First-principles data

| Crystal | Space group | System | Functional | Remark | Result |
|---|---|---|---|---|---|
| Ca3La3As2PS3 | Cm, No. 8 | - | r2SCAN+D3(BJ) | doubtful | electron band mass 0.35 m0 |
| (011)-oriented Fe5CoAl6 surface | P2/m, No. 10 | half a layer of Co termination above Al | r²SCAN | - | average surface stress (fxx + fyy)/2 (positive in tension) 0.9 N/m |
| CsZnCrSe3 | P21/m | - | r2SCAN+rVV10 | - | E_hull 36 meV per atom; cohesive energy per atom 3.41 eV atom⁻¹; calculated density 5.07 g/cm3 |
| Ti9O2N4 | P-3c1, No. 165 | neutral V_N | r²SCAN | - | change in total supercell magnetisation on introducing a vacancy 0.00 μ_B |
| TiTa5Nb6 | Immm, No. 71 | - | r²SCAN | - | density of states at the Fermi energy including spin-orbit interaction 1.48 per eV per atom; cohesive energy Ec including the spin-orbit interaction 6.68 eV atom⁻¹ |
| Ba4Sr4Mg | I4/m, No. 87 | - | r²SCAN | - | (Vxx − Vyy)/Vzz at the Ba site 0.38; (Vxx − Vyy)/Vzz at the Sr site 0.33 |
| ScMgIr2 | P4/mmm, No. 123 | - | r²SCAN | - | Re(ε) at 633 nm -6.9; imaginary relative permittivity (2nk) at 633 nm 17 |
| titanium pyroarsenate | C2/c, No. 15 | Cl_O, site 8f at 0.24 0.01 0.92, in the growth that favours it most | r2SCAN with HSE06 band edges | further charges may be stable | defect formation energy of the +1 charge state for EF at the valence band edge -0.96 eV |
| Ni14O15 | I4/m, No. 87 | - | r²SCAN | - | ΔEf -1.1 eV atom⁻¹ |
| YBi2O4Br | P4/mmm | holes | HSE06 + spin-orbit coupling | - | thermoelectric power (TEP) at 600 K with doping of 1e+18 per cubic centimetre 665 μV/K; thermoelectric power (TEP) at 600 K with doping of 1e+19 per cubic centimetre 467 μV/K; thermoelectric power (TEP) at 600 K with doping of 1e+20 per cubic centimetre 275 μV/K; thermoelectric power (TEP) at 600 K with doping of 1e+21 per cubic centimetre 123 μV/K |
| (101)-oriented Sr2IrIn8 surface | P4/mmm, No. 123 | half a layer of In termination above In and Sr | r²SCAN | - | out-of-plane displacement of outer indium atoms (positive away from the slab centre) -1.59 Å |
| Rh5CuZn6 | Immm, No. 71 | - | r²SCAN | - | interband part of Im ε(ω) at a photon energy of 3 eV 9.8; interband part of Im ε(ω) at a photon energy of 5 eV 5.6 |
| melt-quenched amorphous Si19.8B8.3Al7.9O64 | - | - | r2SCAN+rVV10 | a learned potential made the glass; the cells have voids | mass density (ρ) 2.20 g/cm3 |
| V2SiO4 | Fd-3m | - | r2SCAN+U | without LO-TO splitting | highest phonon wavenumber at q = 0 (without LO–TO splitting) 863 1/cm |
| Zr2Mo3C5 | P-6m2, No. 187 | - | LDA | - | net magnetic moment μ 0.0 Bohr magnetons per atom |
| trirutile-type Al2TeO6 | - | - | r²SCAN | - | energy spacing of the two uppermost valence bands 0.50 eV |
| Hf4AlC2Te | P-6m2 | - | MACE-MPA-0 (machine-learned potential) | - | V/N 17 Å³/atom |
| Cu2CdSiTe2S2 | Fmm2, No. 42 | - | r²SCAN | - | hole effective mass along a 0.25 m0; mh* (∥ b) 3.0 m0; m*h,∥c 5.6 m0 |
| Ta14WSn | Cmmm, No. 65 | - | r²SCAN | - | ΔEf 0.0 eV atom⁻¹ |
| SrYNi2P2 | P-3m1, No. 164 | - | r²SCAN | - | L* 74; a* value -5; CIE b* 20; C*ab 21 |
| Cu5Zn7In | Imm2 | - | r²SCAN | - | interband part of Im ε(ω) at a photon energy of 0.5 eV 79; interband part of Im ε(ω) at a photon energy of 0.75 eV 112; interband part of Im ε(ω) at a photon energy of 1 eV 96; interband part of Im ε(ω) at a photon energy of 1.25 eV 91; interband part of Im ε(ω) at a photon energy of 1.5 eV 59; interband part of Im ε(ω) at a photon energy of 2 eV 24 |
| β-lithium phosphate | - | V_Li, site 2a at 0 0.16 0 | r2SCAN with HSE06 band edges | further charges may be stable | zero-phonon energy for electron capture at a centre of charge 0 5.88 eV; relaxation energy for electron capture in charge state 0 1.44 eV; average phonon energy ⟨ħω⟩ for electron trapping at a defect of charge 0 89 meV; lower bound on the Huang–Rhys factor S for electron capture in charge state 0 16.3; configuration-coordinate crossing-point barrier for electron capture by the 0 charge state 3.41 eV; emission maximum assuming radiative electron capture by a center of charge 0 4.43 eV |
| LaMgZn2 | Fm-3m | (100) surface, ending in half a plane of Zn over LaMg | r²SCAN | - | workfunction 3.7 eV |
| CsRb2LaF6 | C2/m, No. 12 | - | r2SCAN shifted to the HSE06 gap | - | direct absorption onset at α = 1 μm⁻¹ 8.09 eV; calculated onset–gap separation (E_onset − E_gap) 0.50 eV; direct absorption onset at α = 10 μm⁻¹ 9.08 eV; coefficient of direct absorption for 589 nm light 0.00 per μm; photovoltaic efficiency limit of a 0.5 μm film from direct optical transitions 0.0 % |